1. Zn2Ge3O8 (space group P4332): the study of doping limits (r²SCAN, against HSE06's band edges) p-type dopability limit above the valence band edge 2.30 eV
2. Cs2Te3 (space group Cmc21): the study of doping limits (r²SCAN, against HSE06's band edges) p-type dopability limit above the valence band edge 0.04 eV
3. Ag2O3 (space group Fdd2): the study of doping limits (r²SCAN, against HSE06's band edges) p-type dopability limit above the valence band edge 0.69 eV, n-type doping limit below the CBM -1.32 eV
4. InMgCuTe3 (space group C222, no. 21): the study of doping limits (r²SCAN+rVV10, against HSE06's band edges) p-type dopability limit above the valence band edge 0.34 eV, n-type doping limit below the CBM 0.32 eV, minimum of the electron and hole doping limits 0.32 eV
5. Si6Se (space group Cmcm, no. 63): the study of doping limits (r²SCAN+rVV10, against HSE06's band edges) p-type dopability limit above the valence band edge -1.13 eV, n-type doping limit below the CBM -0.95 eV